r2SCAN+rVV10 gives monoclinic BiCmI6 [C2] a net moment of 7 μB per formula unit and a magnetisation of 0.23 T.